Calculated properties

With OFR2, we obtain for BaAu2AlGa (space group Pmm2) (1 + 1 superlattice) (remark: doubtful: differences from other cells or methods may come from unequal k-meshes, smearings or other settings) a N(E) within ~0.4 eV of E$_{F}$ of 0.544 states/eV per atom. Calculations on an excess electron self-trapped as a small polaron in barium gallium selenide BaGa$_{2}$Se$_{4}$ (space group Cccm) with r2SCAN+rVV10 (remark: no self-trapped carrier was found) yield a self-trapping energy of 0.00 eV. Calculations on Al on Mg's site in CaMg3(CO3)4 (space group R32) with DD-RSH-CAM yield a (+1/0) charge transition level above the VBM of 7.79 eV, a (+1/0) charge transition level below the CBM of 2.36 eV, a (-2/-3) charge transition level above the VBM of 8.51 eV and a (-2/-3) charge transition level below the CBM of 1.64 eV. Calculations on the strontium zirconium arsenide SrZrAs$_{2}$ (space group R$\bar{3}$m) with r2SCAN+rVV10 yield an EFG tensor eigenvalue V$_{zz}$ for Sr of -1.42 ×10²¹ V/m², an EFG asymmetry parameter η at the Sr site of 0.00, an unsigned quadrupole coupling constant (QCC) of Sr of 10.4 MHz, a highest ν$_{NQR}$(Sr) of 1.74 MHz, an EFG tensor eigenvalue V$_{zz}$ for Zr of -1.97 ×10²¹ V/m² and an EFG asymmetry parameter η at the Zr site of 0.00. With DFT (r2SCAN), we obtain for ScZr5N6 (space group C2/m) a PDOS(E$_{F}$) of scandium 3d orbitals per eV per atom of Sc of 0.26, a PDOS(E$_{F}$) of zirconium 4d orbitals per eV per atom of Zr of 0.48 and a PDOS(E$_{F}$) of nitrogen 2p orbitals per eV per atom of N of 0.094. With r2SCAN with hybrid band edges, we obtain for the amorphous Ta$_{0.6}$Sc$_{0.4}$O$_{2.1}$/monolayer MoS$_{2}$ interface (remark: a learned potential made the glass; this method failed its lab check) an electron barrier height of 1.823 eV and a hole barrier height of 1.975 eV. Calculations on Si2GeSn (space group R-3m) with TM yield a heat of formation of 0.12 eV per atom. Calculations on the (001) facet of potassium yttrium copper sulfide KY$_{2}$CuS$_{4}$ (space group Cmcm) (S-terminated, with Y beneath, from the bulk band edges) with DFT (r2SCAN) yield a surface electron affinity (EA) of 3.92 eV. Calculations on the potassium silver platinum fluoride KAgPtF$_{6}$ (space group P312) with DFT (r2SCAN) yield an average volume per atom of 17.6 Å3/atom. With PBEsol+DMFT at 600 K, paramagnetic, we obtain for the strontium neodymium manganese oxide Sr$_{2}$NdMn$_{3}$O$_{9}$ (space group C2/c) (remark: 4f moments left out; 4f levels left out) a largest instantaneous local magnetic moment along one axis from DMFT of 3.57 μB, a DMFT long-time local moment along one axis in the paramagnetic state, maximum over sites of 3.39 μB and a DMFT gap in the paramagnetic phase of 0.0 eV. With hybrid DFT (HSE06), we obtain for the calcium lead molybdenum oxide CaPb$_{2}$MoO$_{6}$ (space group C2/m) a lowest optical phonon frequency at Γ (imaginary shown as negative) of -50.46 1/cm. With r2SCAN+U, we obtain for CaNiSi$_{2}$O$_{6}$ clinopyroxene a mean atoms-in-molecules (AIM) charge on Ca of 1.64 e, a mean atoms-in-molecules (AIM) charge on Ni of 1.40 e, a mean atoms-in-molecules (AIM) charge on Si of 3.32 e and a mean atoms-in-molecules (AIM) charge on O of -1.61 e. With dielectric-dependent PBE0, we obtain for the amorphous Ga$_{0.9}$Ti$_{0.1}$O$_{1.13}$N$_{0.28}$/GaAs interface (remark: a learned potential made the glass; this method failed its lab check) a calculated dielectric film band gap (E$_{g}$) of 3.961 eV. Calculations on the barium strontium oxide BaSrO$_{2}$ (space group P4/mmm) with AFQMC yield a cohesive energy (E$_{coh}$) of 5.109 eV per atom. With DFT (r2SCAN), we obtain for Ba2Pd8As (space group Amm2) a stiffness coefficient c$_{11}$ of 160 GPa, a stiffness coefficient c$_{12}$ of 65.0 GPa, a stiffness coefficient c$_{13}$ of 90.9 GPa, a stiffness coefficient c$_{22}$ of 135 GPa, a stiffness coefficient c$_{23}$ of 83.0 GPa and a stiffness coefficient c$_{33}$ of 147 GPa. Calculations on intermetallic Fe$_{3}$Pt (space group P2/m) with rev-vdW-DF2 yield a net magnetic moment μ of 2.11 Bohr magnetons per atom. Experiment gives Fe3Pt (Cu3Au type, Pm-3m) a saturation moment per atom of 2.24 μB (0 K, ordered state). Calculations on AgSi$_{2}$BO$_{6}$ (space group C2/c) with DFT (r2SCAN) yield an average volume per atom of 11.7 Å3/atom. Calculations on Na$_{6}$Si$_{3}$OS$_{8}$ (space group P2$_{1}$/c) with LAK yield an a-axis length of 6.773 angstrom, a unit cell dimension b of 14.203 angstrom, a c of 17.492 angstrom and a unit cell parameter beta of 111.98 °. With r2SCAN with HSE06 band edges, we obtain for Zn vacancy in BeZnSi2P4 (space group I-4) (remark: further charges may be stable) a number of unpaired spins in charge state +2 of 0.00, a number of unpaired spins in charge state -1 of 1 and a number of unpaired spins in charge state -2 of 0.00. Calculations on dehydroxylated pyrophyllite (Al2Si4O11) (space group P-1) (-0.75% uniaxial strain along [010]) with HSE06+D3(BJ) (remark: without LO-TO splitting) yield an ω$_{max}$(Γ) of 1156 1/cm. With r2SCAN+rVV10 with HSE06 band edges, we obtain for R-3m Ba2NF(10-14) on Amm2 BaTiO3(100) an E$_{v}$(Ba$_{2}$NF) - E$_{v}$(BaTiO$_{3}$) of 1.87 eV and an E$_{c}$(Ba$_{2}$NF) - E$_{c}$(BaTiO$_{3}$) of 0.20 eV. With r2SCAN+SOC, we obtain for CB electrons in yttrium bismuth oxide Y$_{3}$BiO$_{3}$ (space group C2/m) (remark: The undoped crystal's own electrons and holes change the coefficient by 10 μV/K or more up to 10¹⁹ per cm³ at 600 K and up to 10²⁰ at 900 K, and the second set's often at heavier doping and lower temperature too. Those values, of which some even have their sign reversed, hang on the gap, and on giving electrons and holes the same relaxation time. r2SCAN usually makes a gap too narrow. HSE06 gives these bands a gap of 0.70 eV) a thermopower at 600 K for a doping level of 1e+18 cm⁻³ of 344 uV/K, a thermopower at 600 K for a doping level of 1e+19 cm⁻³ of -90 uV/K, a thermopower at 600 K for a doping level of 1e+20 cm⁻³ of -328 uV/K and a thermopower at 600 K for a doping level of 1e+21 cm⁻³ of -140 uV/K. Calculations on the scandium copper silicide ScCuSi$_{2}$ (space group Cmcm) with DFT (r2SCAN) yield an imaginary dielectric function ε$_{2}$ (interband only) at 3 eV of 15 and an imaginary dielectric function ε$_{2}$ (interband only) at 5 eV of 9.2. Calculations on MgZnO2 (space group R-3m) (at 600 K) with DFT (r2SCAN) yield a lattice thermal conductivity of 5.4 W/(m K), a monoisotopic lattice thermal conductivity of 5.5 W/(m K), a lattice thermal conductivity at a grain size of 100 nm of 4.6 W/(m K), a lattice thermal diffusivity α$_{L}$ of 1.3 mm²/s, a ρc_v of 4.10 MJ/(m³ K) and a heat-capacity-weighted anharmonic phonon linewidth as a percentage of frequency of 6.5.